DFT results

| Compound | Symmetry | System | Functional | Result | experiment |
|---|---|---|---|---|---|
| xenotime YPO4 | - | temperature: 600 K | r2SCAN meta-GGA | upper cut-off frequency enclosing 50% of the integrated spectral thermal conductivity κ(ω) 93 1/cm; upper cut-off frequency enclosing 90% of the integrated spectral thermal conductivity κ(ω) 236 1/cm | - |
| CaNiIn2 | Cmcm | - | r2SCAN meta-GGA | resistivity–mean free path product along the worst axis 21.2 ×10⁻¹⁶ Ω m² | - |
| La5PtAg4 | P4/mmm | - | r2SCAN meta-GGA | bulk modulus K 60 GPa | - |
| In2BAlSb4 | Pm | - | HSE06 hybrid DFT | electronic DOS in a window of about ±0.2 eV centered on the Fermi energy 0.030 states/eV per atom | - |
| C12H11ClN4O2Pd | C2/m | - | r2SCAN+rVV10 | distance to the convex hull 333 meV per atom; E_coh per atom 4.88 eV per atom; crystal density 2.06 g/cm^3 | - |
| Ca3SiO | Pnma | neutral Ca vacancy (VCa), 4c site (-0.0, 0.25, 0.04), under Ca-rich conditions | r2SCAN meta-GGA | defect formation energy without geometry optimisation 2.91 eV; change in total magnetic moment 0.0 μB | - |
| CaCl2 | Pnma | - | r2SCAN meta-GGA | GH 8.08 GPa; Young's modulus E in the Hill approximation 20.23 GPa; ν_VRH 0.253; polycrystalline longitudinal sound velocity 3.410 km s⁻¹; transverse sound velocity vt of the polycrystalline aggregate 1.962 km s⁻¹; Debye temperature from elastic wave velocities 210.5 K | - |
| columbite MgNb2O6 | - | - | r2SCAN meta-GGA | crystal density 4.98 g/cm^3; formation energy with respect to competing phases -57 meV per atom; E_coh per atom 6.51 eV per atom | density 5.04 g/cm³ (columbite) |